DFT results

Within HSE06+SOC, electrons in NaHgPO4 in No. 63 is found to have a Seebeck coefficient at 600 K and a carrier concentration of 1e+18 cm⁻³ of -478 uV/K, a Seebeck coefficient at 600 K and a carrier concentration of 1e+19 cm⁻³ of -283 uV/K and a Seebeck coefficient at 600 K and a carrier concentration of 1e+20 cm⁻³ of -113 uV/K.
Holes in Sr2CdWO6 in P21/c was studied in HSE06+SOC, where its Seebeck coefficient at 600 K and a carrier concentration of 1e+18 cm⁻³ equals 796 uV/K, its Seebeck coefficient at 600 K and a carrier concentration of 1e+19 cm⁻³ equals 598 uV/K, its Seebeck coefficient at 600 K and a carrier concentration of 1e+20 cm⁻³ equals 402 uV/K and its Seebeck coefficient at 600 K and a carrier concentration of 1e+21 cm⁻³ equals 214 uV/K.
Within r2SCAN+SOC, electrons in hexagonal Y2O2S in P-3m1 is found to have a Seebeck coefficient at 600 K and a carrier concentration of 1e+18 cm⁻³ of -597 uV/K, a Seebeck coefficient at 600 K and a carrier concentration of 1e+19 cm⁻³ of -400 uV/K, a Seebeck coefficient at 600 K and a carrier concentration of 1e+20 cm⁻³ of -210 uV/K and a Seebeck coefficient at 600 K and a carrier concentration of 1e+21 cm⁻³ of -76 uV/K.
Electrons in Ag5AsSe4 in No. 1 was studied in r2SCAN+SOC (remark: The undoped crystal's own electrons and holes change the coefficient by 10 μV/K or more up to 10¹⁸ per cm³ at 900 K, and the second set's often at heavier doping and lower temperature too. Those values hang on the gap, and on giving electrons and holes the same relaxation time. r2SCAN usually makes a gap too narrow. HSE06 gives these bands a gap of 1.52 eV), where its Seebeck coefficient at 600 K and a carrier concentration of 1e+18 cm⁻³ equals -571 uV/K, its Seebeck coefficient at 600 K and a carrier concentration of 1e+19 cm⁻³ equals -375 uV/K, its Seebeck coefficient at 600 K and a carrier concentration of 1e+20 cm⁻³ equals -199 uV/K and its Seebeck coefficient at 600 K and a carrier concentration of 1e+21 cm⁻³ equals -88 uV/K.
Holes in PbFCl-type LaSF was studied in HSE06+SOC, where its Seebeck coefficient at 600 K and a carrier concentration of 1e+18 cm⁻³ equals 694 uV/K, its Seebeck coefficient at 600 K and a carrier concentration of 1e+19 cm⁻³ equals 496 uV/K, its Seebeck coefficient at 600 K and a carrier concentration of 1e+20 cm⁻³ equals 302 uV/K and its Seebeck coefficient at 600 K and a carrier concentration of 1e+21 cm⁻³ equals 137 uV/K.
Within r2SCAN+SOC, holes in Pd2P2O7 in C2/c (remark: The undoped crystal's own electrons and holes change the coefficient by 10 μV/K or more up to 10¹⁹ per cm³ at 900 K, and the second set's often at heavier doping and lower temperature too. Those values, of which some even have their sign reversed, hang on the gap, and on giving electrons and holes the same relaxation time. r2SCAN usually makes a gap too narrow. HSE06 gives these bands a gap of 2.85 eV; The holes are so heavy that they may hop rather than move in bands, which the calculation assumes) is found to have a Seebeck coefficient at 600 K and a carrier concentration of 1e+18 cm⁻³ of 818 uV/K, a Seebeck coefficient at 600 K and a carrier concentration of 1e+19 cm⁻³ of 628 uV/K, a Seebeck coefficient at 600 K and a carrier concentration of 1e+20 cm⁻³ of 429 uV/K and a Seebeck coefficient at 600 K and a carrier concentration of 1e+21 cm⁻³ of 228 uV/K.
Within HSE06+SOC, holes in Sr3Ga3TaSi2O14 in No. 150 is found to have a Seebeck coefficient at 600 K and a carrier concentration of 1e+18 cm⁻³ of 790 uV/K, a Seebeck coefficient at 600 K and a carrier concentration of 1e+19 cm⁻³ of 592 uV/K, a Seebeck coefficient at 600 K and a carrier concentration of 1e+20 cm⁻³ of 393 uV/K and a Seebeck coefficient at 600 K and a carrier concentration of 1e+21 cm⁻³ of 193 uV/K.
Electrons in CsNa2Cl3·2H2O in No. 15 was studied in r2SCAN+SOC, where its Seebeck coefficient at 600 K and a carrier concentration of 1e+18 cm⁻³ equals -475 uV/K, its Seebeck coefficient at 600 K and a carrier concentration of 1e+19 cm⁻³ equals -280 uV/K and its Seebeck coefficient at 600 K and a carrier concentration of 1e+20 cm⁻³ equals -111 uV/K.
Within r2SCAN+SOC, holes in rubidium gallium chloride (RbGaCl4) in No. 62 (remark: The holes are so heavy that they may hop rather than move in bands, which the calculation assumes) is found to have a Seebeck coefficient at 600 K and a carrier concentration of 1e+18 cm⁻³ of 789 uV/K, a Seebeck coefficient at 600 K and a carrier concentration of 1e+19 cm⁻³ of 591 uV/K, a Seebeck coefficient at 600 K and a carrier concentration of 1e+20 cm⁻³ of 393 uV/K and a Seebeck coefficient at 600 K and a carrier concentration of 1e+21 cm⁻³ of 196 uV/K.
Holes in ordered Sr0.5Ca0.5O in No. 166 was studied in r2SCAN+SOC, where its Seebeck coefficient at 600 K and a carrier concentration of 1e+18 cm⁻³ equals 793 uV/K, its Seebeck coefficient at 600 K and a carrier concentration of 1e+19 cm⁻³ equals 595 uV/K, its Seebeck coefficient at 600 K and a carrier concentration of 1e+20 cm⁻³ equals 399 uV/K and its Seebeck coefficient at 600 K and a carrier concentration of 1e+21 cm⁻³ equals 219 uV/K.
Holes in Sr4Al6O12Te in No. 217 was studied in r2SCAN+SOC (remark: The holes are so heavy that they may hop rather than move in bands, which the calculation assumes), where its Seebeck coefficient at 600 K and a carrier concentration of 1e+18 cm⁻³ equals 780 uV/K, its Seebeck coefficient at 600 K and a carrier concentration of 1e+19 cm⁻³ equals 581 uV/K, its Seebeck coefficient at 600 K and a carrier concentration of 1e+20 cm⁻³ equals 382 uV/K and its Seebeck coefficient at 600 K and a carrier concentration of 1e+21 cm⁻³ equals 176 uV/K.
Within HSE06+SOC, electrons in Na5H7Se4O18 in No. 2 is found to have a Seebeck coefficient at 600 K and a carrier concentration of 1e+18 cm⁻³ of -510 uV/K, a Seebeck coefficient at 600 K and a carrier concentration of 1e+19 cm⁻³ of -314 uV/K and a Seebeck coefficient at 600 K and a carrier concentration of 1e+20 cm⁻³ of -137 uV/K.
Within HSE06+SOC, holes in calcium niobium oxide (CaNbO4) in No. 2 (remark: The holes are so heavy that they may hop rather than move in bands, which the calculation assumes) is found to have a Seebeck coefficient at 600 K and a carrier concentration of 1e+18 cm⁻³ of 793 uV/K, a Seebeck coefficient at 600 K and a carrier concentration of 1e+19 cm⁻³ of 595 uV/K, a Seebeck coefficient at 600 K and a carrier concentration of 1e+20 cm⁻³ of 396 uV/K and a Seebeck coefficient at 600 K and a carrier concentration of 1e+21 cm⁻³ of 192 uV/K.
Within r2SCAN+SOC, electrons in barium molybdenum oxide (BaMoO4) in No. 141 is found to have a Seebeck coefficient at 600 K and a carrier concentration of 1e+18 cm⁻³ of -601 uV/K, a Seebeck coefficient at 600 K and a carrier concentration of 1e+19 cm⁻³ of -403 uV/K, a Seebeck coefficient at 600 K and a carrier concentration of 1e+20 cm⁻³ of -213 uV/K and a Seebeck coefficient at 600 K and a carrier concentration of 1e+21 cm⁻³ of -68 uV/K.
Holes in Ge3SeS2 in No. 11 was studied in r2SCAN+SOC (remark: The undoped crystal's own electrons and holes change the coefficient by 10 μV/K or more up to 10¹⁸ per cm³ at 600 K and up to 10¹⁹ at 900 K, and the second set's often at heavier doping and lower temperature too. Those values, of which some even have their sign reversed, hang on the gap, and on giving electrons and holes the same relaxation time. r2SCAN usually makes a gap too narrow. HSE06 gives these bands a gap of 0.88 eV), where its Seebeck coefficient at 600 K and a carrier concentration of 1e+18 cm⁻³ equals 518 uV/K, its Seebeck coefficient at 600 K and a carrier concentration of 1e+19 cm⁻³ equals 374 uV/K, its Seebeck coefficient at 600 K and a carrier concentration of 1e+20 cm⁻³ equals 187 uV/K and its Seebeck coefficient at 600 K and a carrier concentration of 1e+21 cm⁻³ equals 62 uV/K.
Within r2SCAN+SOC, holes in pyrochlore Sn2Ta2O7 (remark: The undoped crystal's own electrons and holes change the coefficient by 10 μV/K or more up to 10¹⁸ per cm³ at 900 K, and the second set's often at heavier doping and lower temperature too. Those values hang on the gap, and on giving electrons and holes the same relaxation time. r2SCAN usually makes a gap too narrow. HSE06 gives these bands a gap of 2.27 eV; The holes are so heavy that they may hop rather than move in bands, which the calculation assumes) is found to have a Seebeck coefficient at 600 K and a carrier concentration of 1e+18 cm⁻³ of 819 uV/K, a Seebeck coefficient at 600 K and a carrier concentration of 1e+19 cm⁻³ of 621 uV/K, a Seebeck coefficient at 600 K and a carrier concentration of 1e+20 cm⁻³ of 422 uV/K and a Seebeck coefficient at 600 K and a carrier concentration of 1e+21 cm⁻³ of 221 uV/K.